Simulation summary

formula; symmetry; method; result
NbTi2InB; No. 123; PET-OMat-S (machine-learned potential); conventional cell volume (Z = 1) 82.86 Å³
NaLiSiB3; No. 186; DFT (r2SCAN); conventional cell volume (Z = 4) 333.6 Å³
Ag24TaP7Se32; Cm; r2SCANh; "conventional cell volume (Z = 2) 3182 Å³; volume per atom 24.86 Å³"
CaY5As4; No. 164; DFT (r2SCAN); "conventional cell volume 283.3 Å³; number of formula units Z 1"
NdMgGa; P-62m; DFT (r2SCAN); "conventional cell volume 217.8 Å³; number of atoms in the cell 9"
Tl2Zr2O7; No. 227; DFT (r2SCAN); "conventional cell volume (88 atoms) 1177 Å³; volume per atom 13.37 Å³"
LiCaAs; P4/nmm; r2SCAN+rVV10; "conventional cell volume 122.9 Å³; number of atoms in the cell 6; volume per atom 20.49 Å³"
Pt5GaP; No. 123; DFT (r2SCAN); "conventional cell volume (7 atoms) 105.8 Å³; volume per atom 15.11 Å³"